| formula | symmetry | method | result |
|---|---|---|---|
| orthorhombic GaCrSe3 | No. 62 | r2SCAN | bulk elastic modulus 36 GPa |
| sulvanite-type copper vanadium selenide | - | strained cells' stresses (r²SCAN+rVV10) | longitudinal elastic constant cl (input to AMSET) 75 GPa |